crystal	space group	case	functional	remark	result	measured
InP(001)–Ru interface	-	-	r²SCAN with HSE06 band edges	this method failed a lab check: a barrier's change between two contacts on one III–V crystal; this method failed a lab check: a barrier's change between two nitrides or other such compounds on Si or Ge	n-type Schottky barrier height 0.45 eV; p-type Schottky barrier height 0.89 eV	Ru on InP: Schottky barrier for holes = 0.85 eV ((100) face, p-type, in hydrogen atmosphere)
Co$_3$NiO$_8$	R-3m	300 K	r²SCAN+U+rVV10	-	κ$_{ph}$ 140 W/m·K; κ$_L$ (isotopically pure) 150 W/m·K; lattice thermal conductivity of a polycrystal with 100 nm grains 57 W/m·K; thermal diffusivity due to phonons 52 mm²/s; C$_V$ per unit volume 2.79 MJ/(m³ K); heat-capacity-weighted relative anharmonic linewidth (% of phonon frequency) 0.25	-